- TaAlSrO₅ in C2/c, no. 15: G0W0 with the Bethe-Salpeter equation (from r2SCAN) G0W0-BSE energy of the first direct exciton 5.26 eV, theoretical Eb of the optical-gap exciton 1.20 eV